Calculated properties

- orthorhombic Y2Ga3 [Cmcm]: r2SCAN elastic stiffness constant C44 58.5 GPa, elastic stiffness constant C55 65.4 GPa, elastic stiffness constant C66 47.1 GPa
- monoclinic AuGaS2 [Cc], hydrogen interstitial defect (H_i): HSE06 transition level (+/−) above E_v 1.47 eV, transition level (+/−) below E_c 0.68 eV
- CaRhSi4 [C2/m]: r2SCAN mean imaginary part of the interband dielectric function from 800 to 2500 nm 20
- Li3IO4 [Pmn21]: r2SCAN conduction-band effective mass 1.50 mₑ